Calculated properties

Formula	Space group	Case	Functional	Result
MnGeO2	P4/nmm	-	PBEsol+DMFT	highest long-lived on-site d-electron moment in the paramagnetic (PM) phase 4.781 μ_B; largest instantaneous d-shell moment m_inst 4.804 μ_B
CaNi₄O₈	R3̄m, No. 166	sulfur on the nickel site (site 1 of 2), on 1 of 8 sublattice sites	PBEsol+DMFT	highest long-lived on-site d-electron moment in the paramagnetic (PM) phase 1.771 μ_B; largest instantaneous d-shell moment m_inst 1.838 μ_B
TiMnRhGe	F4̄3m, No. 216	-	PBEsol+DMFT	highest long-lived on-site d-electron moment in the paramagnetic (PM) phase 0.102 μ_B; largest instantaneous d-shell moment m_inst 1.814 μ_B
MoZn₆	Fm3̄m, No. 225	-	PBEsol+DMFT	highest long-lived on-site d-electron moment in the paramagnetic (PM) phase 0.379 μ_B; largest instantaneous d-shell moment m_inst 1.714 μ_B; ratio of the quasiparticle effective mass to the band mass 1.241
TiPt₂Al	P4/mmm, No. 123	-	PBEsol+DMFT	highest long-lived on-site d-electron moment in the paramagnetic (PM) phase 0.306 μ_B; largest instantaneous d-shell moment m_inst 1.644 μ_B; ratio of the quasiparticle effective mass to the band mass 1.187
Sr₂CuO₂Cl₂	I4/mmm, No. 139	sulfur on the chlorine site, on 1 of 10 sublattice sites	PBEsol+DMFT	highest long-lived on-site d-electron moment in the paramagnetic (PM) phase 0.672 μ_B; largest instantaneous d-shell moment m_inst 0.944 μ_B
CuAl₂O₄ spinel	-	-1% [111] uniaxial strain	PBEsol+DMFT	highest long-lived on-site d-electron moment in the paramagnetic (PM) phase 0.946 μ_B; largest instantaneous d-shell moment m_inst 0.975 μ_B
ZrMoSi	Pnma	-	PBEsol+DMFT	highest long-lived on-site d-electron moment in the paramagnetic (PM) phase 0.093 μ_B; largest instantaneous d-shell moment m_inst 1.734 μ_B; ratio of the quasiparticle effective mass to the band mass 1.061
B2 RhGa	-	-	PBEsol+DMFT	highest long-lived on-site d-electron moment in the paramagnetic (PM) phase 0.053 μ_B; largest instantaneous d-shell moment m_inst 1.172 μ_B; ratio of the quasiparticle effective mass to the band mass 1.086
YRu2Zn3	P6/mmm	-	PBEsol+DMFT	highest long-lived on-site d-electron moment in the paramagnetic (PM) phase 0.168 μ_B; largest instantaneous d-shell moment m_inst 1.441 μ_B; ratio of the quasiparticle effective mass to the band mass 1.171
Zr₂CoPd₃Ge₃	Amm2, No. 38	-	PBEsol+DMFT	highest long-lived on-site d-electron moment in the paramagnetic (PM) phase 0.292 μ_B; largest instantaneous d-shell moment m_inst 1.444 μ_B; ratio of the quasiparticle effective mass to the band mass 1.151
C₄H₈CuN₂O₄	P2₁/c, No. 14	-	PBEsol+DMFT	highest long-lived on-site d-electron moment in the paramagnetic (PM) phase 0.807 μ_B; largest instantaneous d-shell moment m_inst 0.912 μ_B